Calculated properties

We ran DFT (r2SCAN) on Au7 Pd5 (space group C2/m, monoclinic) and found that its unit cell volume is 394.1 Å³ and its number of formula units Z is 2.
We ran optB88-vdW on zinc-blende GaN (space group F-43m) and found that its unit-cell volume (8 atoms) is 93.56 Å³.
We ran PET-OMat-S (machine-learned potential) on Al1 Ge1 N2 Ti4 (space group P-6m2, hexagonal) and found that its unit cell volume is 104.9 Å³, its number of formula units Z is 1 and its volume per atom is 13.11 Å³.
We ran DFT-PBEsol on Nb1 P4 Ta1 (space group P1, triclinic) and found that its unit cell volume is 93.53 Å³ and its number of formula units Z is 1.
When Cd4 S1 Se3 Te2 Zn2 (space group C2, monoclinic) is calculated with optPBE-vdW, the unit-cell volume (24 atoms) is 704.1 Å³.
We ran MACE-MPA-0 (machine-learned potential) on F4 K2 Pb1 (space group I4/mmm, tetragonal) and found that its unit cell volume is 328.0 Å³ and its number of atoms in the cell is 14.
When PrN (space group P63mc) is calculated with DFT-PBE, the conventional cell volume is 83.84 Å³ and the number of atoms in the cell is 4.
When Ag2 Ba1 Cl6 Ge1 (space group R3, rhombohedral) is calculated with WC, the cell volume (hexagonal axes, 30 atoms) is 773.2 Å³ and the volume per atom is 25.77 Å³.
When CsCd2MnBr8 (space group P-1) is calculated with r2SCAN+U+rVV10, the volume of the unit cell is 381.4 Å³, the number of atoms in the cell is 12 and the volume per atom is 31.78 Å³.
We ran DFT-PBEsol on half-Heusler LaPtBi and found that its unit cell volume (12 atoms) is 323.5 Å³ and its volume per atom is 26.96 Å³.
We ran hybrid DFT (HSE06) on Ca1 Mg2 Ni1 Se4 (space group Fmmm, orthorhombic) and found that its cell volume (Z = 4) is 673.9 Å³.
When Nb1 S1 (space group Pnma, orthorhombic) is calculated with DFT (r2SCAN), the cell volume V is 128.3 Å³ and the number of formula units Z is 4.
When Cd3 Fe2 Li5 Mn2 Rb7 Se14 (space group Cm, monoclinic) is calculated with r2SCAN+rVV10, the unit cell volume is 1726 Å³, the number of atoms in the cell is 66 and the volume per atom is 26.15 Å³.
We ran DFT (r2SCAN) on Ag1 Al1 Cl4 (space group Pmn21, orthorhombic) and found that its cell volume V is 310.0 Å³ and its number of formula units Z is 2.
We ran DFT-PBEsol on Al1 Ga1 N2 (space group R3m, rhombohedral) and found that its unit cell volume (hexagonal axes) is 262.3 Å³, its number of formula units Z is 6 and its volume per atom is 10.93 Å³.
When Ba1 Bi2 Na4 (space group R-3m, rhombohedral) is calculated with hybrid DFT (HSE06), the cell volume (hexagonal axes, Z = 3) is 696.4 Å³.
We ran r2SCAN+rVV10 on TlSnF3 (space group P1) and found that its unit cell volume (10 atoms) is 188.4 Å³ and its volume per atom is 18.84 Å³.
When Mo1 Ni1 (space group Pm-3m, cubic) is calculated with DFT-PBEsol, the unit cell volume (Z = 1) is 25.88 Å³.
We ran MACE-MPA-0 (machine-learned potential) on TiVMoCo (space group P4mm) and found that its volume of the conventional unit cell is 55.73 Å³ and its number of formula units Z is 1.
When Au4 Mg1 Sn1 (space group F-43m, cubic) is calculated with DFT-PBE, the unit cell volume is 495.0 Å³ and the number of atoms in the cell is 24.
We ran DFT (r2SCAN) on PKU-5 (Al4B6O15) and found that its unit cell volume (hexagonal axes, 75 atoms) is 734.2 Å³.
We ran DFT (r2SCAN) on Ge2Sb2Se5 (space group Cm) and found that its unit cell volume (Z = 2) is 479.8 Å³ and its volume per atom is 26.65 Å³.
When Al1 In2 Lu1 S4 Se2 (space group P1, triclinic) is calculated with DFT (r2SCAN), the unit cell volume is 224.3 Å³, the number of atoms in the cell is 10 and the volume per atom is 22.43 Å³.
When Au1 Mg2 Rh1 (space group Fm-3m, cubic) is calculated with DFT (r2SCAN), the cell volume is 253.0 Å³ and the number of formula units Z is 4.